Calculated properties

When monoclinic I4KY (C2/m) is calculated with r²SCAN+rVV10, the in-plane me* is 0.68 m_0, the density of states effective mass for electrons is 1.7 m_0, the Nc at 300 K is 5.5e+19 per cm³, the ΔE to next CB is 1.09 eV, the effective mass (holes) is 1.3 m_0 and the effective mass of holes within the layers is 1.0 m_0.
We ran r²SCAN+rVV10 on monoclinic Cl3In (C2/m) and found that its in-plane me* is 0.58 m_0, its density of states effective mass for electrons is 0.54 m_0, its Nc at 300 K is 1e+19 per cm³, its ΔE to next CB is 0.63 eV, its effective mass (holes) is 3.2 m_0 and its effective mass of holes within the layers is 5.0 m_0.